Computed values

The (10-10) face of Y3Rh2PdIn3 (P-62m) (6.5 Å slab) was studied in PET-MAD-S 1.6 (machine-learned potential), where its γ_surf equals 1.36 J/m^2.